With r²SCAN+U, we obtain for triclinic CrV3Sb2(PO4)6 in P1 a size of the spin moment per chromium atom with spin-orbit interaction included of 2.35 μB, a size of the spin moment per vanadium atom with spin-orbit interaction included of 1.52 μB and a spin contribution to the total magnetic moment with SOC of 1.00 μB per formula unit. Calculations on pyrite-type RuS2 in Pa-3 (at 600 K) with DFT (r2SCAN) yield an upper cut-off frequency enclosing 50% of the integrated spectral thermal conductivity κ(ω) for 100 nm grains of 126 cm^-1 and an upper cut-off frequency enclosing 90% of the integrated spectral thermal conductivity κ(ω) for 100 nm grains of 300 cm^-1. With PBEsol+DMFT, we obtain for a (010) slab of orthorhombic TaFeGe in Pnma (7.6 Å slab) a largest lasting magnetic moment of any d shell in the paramagnetic regime of 1.781 μB and a maximum instantaneous local moment of a d shell of 2.309 μB. With DFT (r2SCAN), we obtain for hexagonal AcAl2 in P6/mmm a mean Bader atomic volume of actinium of 29.1 Å³ and a mean Bader atomic volume of aluminum of 27.6 Å³. Calculations on orthorhombic Hf2PtPd in Amm2 with DFT (r2SCAN) yield an average volume per atom of 18.6 Å³/atom. With r²SCAN with HSE06 band edges, we obtain for a H_i center in rhombohedral K2Zr(BO3)2 in R-3m (in the growth limit that most favours this defect) a ΔHf (EF = E_VBM + Eg/2) of 1.70 eV. Calculations on orthorhombic ScNbRh2Bi2 in Pmn2_1 with DFT (r2SCAN) yield an elastic stiffness constant C11 of 200 GPa, an elastic stiffness constant C12 of 93.1 GPa, an elastic stiffness constant C13 of 93.5 GPa, an elastic stiffness constant C22 of 197 GPa, an elastic stiffness constant C23 of 93.6 GPa and an elastic stiffness constant C33 of 201 GPa. With r²SCAN+rVV10, we obtain for monoclinic BaSrNi in C2/m a net magnetization of 0.00 μB/atom. Calculations on Au(111) on a NaTaO3(001) (orthorhombic perovskite structure) substrate with r²SCAN+rVV10 (remark: this method failed a lab check: a work of adhesion's change between two substrates) yield a W_sep of 0.61 J/m², an adhesion work (no more than twice the surface energy of the metal) of 0.61 J/m² and a contact angle of 120 °. Calculations on orthorhombic La5B4N9 in Pbcm with DFT (r2SCAN) (remark: without LO-TO splitting) yield a highest phonon wavenumber at q = 0 (without LO–TO splitting) of 1285 cm^-1. With DFT (r2SCAN), we obtain for tetragonal HfGeS in P4/nmm an energy below which phonons contribute half of the electrical resistivity at 77 K of 15 meV. Calculations on SrCaMgSbAs in Cmc21 (at 600 K) with r²SCAN+rVV10 yield an a-axis lattice thermal conductivity of a single 100 nm grain of 1.5 W/(m·K), an intragranular κ_lat along the b axis (grain size 100 nm) of 0.93 W/(m·K) and a lattice thermal conductivity κL of an individual 100 nm crystallite along the c axis of 0.96 W/(m·K). Calculations on CaIr2Ge2 in I4/mmm with LDA+SOC yield a computed electronic band gap of 0.00 eV. With DFT (r2SCAN), we obtain for orthorhombic Ta3AlC in Cmcm a shear modulus of 110 GPa and a Young's modulus of elasticity of 284 GPa. Calculations on monoclinic La4AuGa in P2_1/m with DFT (r2SCAN) yield a DOS at EF with SOC of 0.95 per eV per atom. Calculations on a V_Na center in monoclinic Na4MgTeO6 in C2 (site at 0 0 0, multiplicity 2, Wyckoff letter a) with r²SCAN with HSE06 band edges (remark: further charges may be stable) yield a ZPL energy for electron capture by the 0 charge state of 2.92 eV, a relaxation energy for electron capture in charge state 0 of 1.43 eV, a mean energy of the phonons coupled to electron capture by a center of charge 0 of 60 meV, a S (Huang–Rhys, lower bound) for e⁻ capture at q = 0 of 23.9, a classical nonradiative multiphonon (NMP) barrier for electron capture in charge state 0 of 0.38 eV and a PL band maximum ħω_max for radiative capture of a CBM electron in charge state 0 of 1.48 eV.